formula; space group; system; observed; functional; result
tetragonal Ti₄Cr intermetallic; I4/m, no. 87; +3% equibiaxial strain in (001), other strain components zero; -; DFT (PBEsol); calculated bandgap energy 0.00 eV
tetragonal cesium strontium chloride; -; -; -; r²SCAN+rVV10 shifted to the HSE06 gap; "direct optical absorption onset E_onset at 1 μm⁻¹ 6.73 eV; calculated energy difference ΔE (absorption onset minus band gap) 0.10 eV; direct optical absorption onset E_onset at 10 μm⁻¹ 7.46 eV; direct-transition absorption coefficient α(589 nm) 0.00 per μm; maximum theoretical PV efficiency for a 0.5-micrometer-thick absorber (direct absorption only) 0.0 %"
cubic ScAgZnAl intermetallic; F4̄3m, no. 216; +3% equibiaxial strain in (001), other strain components zero; -; OFR2; "mean magnitude of the group velocity on the Fermi surface 7.808 10⁵ m/s; elastic strain energy 17.77 meV atom⁻¹; mean in-plane stress (negative in compression) 5.451 GPa"
orthorhombic rubidium potassium hydride (RbK₂H₃); Immm, no. 71; -; -; hybrid DFT (HSE06); calculated bandgap energy 4.23 eV
rhombohedral AlBiO₃; R3c, no. 161; -; -; hybrid DFT (HSE06); calculated minimum direct energy gap 4.14 eV
rhombohedral sodium aluminum tin oxide (NaAlSn₂O₆); R3, no. 146; -; -; DFT (PBEsol); "average high-frequency dielectric constant 4.130; static refractive index n(0) averaged over directions 2.032"
P6₃/mmc MoTe₂(0001)/P6₃/m Ba₄Ta₂O₉(0001) junction; -; -; -; r²SCAN+rVV10 with HSE06 band edges; "ΔE_v (MoTe₂ relative to Ba₄Ta₂O₉) -0.138 eV; ΔE_c (MoTe₂ relative to Ba₄Ta₂O₉) -4.53 eV"
monoclinic C₃₀H₁₈; C2/c, no. 15; at 8 gigapascals; -; rVV10; reciprocal of the direction-averaged inverse hole effective mass 0.937 m0
Ag2TiV2Se6; C2/m; -; -; DFT (r2SCAN); "mean atoms-in-molecules (AIM) charge on Ag 0.46 e; mean atoms-in-molecules (AIM) charge on Ti 1.71 e; mean atoms-in-molecules (AIM) charge on V 1.36 e; mean atoms-in-molecules (AIM) charge on Se -0.89 e"
tetragonal erbium nickel germanide (ErNi₂Ge₂); I4/mmm, no. 139; (100) slab, 4.0 Å thick film; -; PBEsol+DMFT; "max. long-lived d moment (PM state) 0.058 Bohr magnetons; largest instantaneous d-shell moment m_inst 0.989 Bohr magnetons; quasiparticle mass renormalisation 1.148"
Ga₂O₃(011̄2) (corundum type) with a Ni(111) overlayer; -; -; Ni on Ga2O3: Schottky barrier for electrons = 1.13 eV (film, XPS); r²SCAN+rVV10 with HSE06 band edges; Φ_Bn 1.53 eV
tetragonal ZnMgSi₂As₄; I4̄, no. 82; -; -; DD-r²SCANH with spin-orbit coupling; calculated bandgap energy 1.89 eV
Ag7PS6; P213; (111) surface, ending in 3 S over 6 Ag, 3 Ag, 3 Ag (out of Ag3S) and 4 S, from the bulk band edges; -; DFT (r2SCAN); surface EA 4.20 eV
CuNbTe2; P63mc; partner: Mg(0001); -; r²SCAN+rVV10; "DFT (r2SCAN+rVV10) work of adhesion to the magnesium (0001) surface 0.64 J m⁻²; W_ad/W_coh with Mg(0001) (r²SCAN+rVV10) 0.451; γ_int with Mg(0001) (r²SCAN+rVV10) 0.53 J m⁻²"
cubic silver aluminum chromium sulfide (AgAlCr₄S₈); F4̄3m, no. 216; at a temperature of 300 K; -; DFT (r2SCAN); "third-order force as a percentage of the second-order force for classical thermal displacements 17; percentage contribution of four-phonon processes to the scattering of heat-carrying phonons 6; off-diagonal contribution to lattice thermal conductivity in percent 2"
Nb3Ga2; P4/mbm; -; -; DFT (r2SCAN); product of resistivity and electron mean free path along the least favourable axis 25.4 ×10⁻¹⁶ Ω m²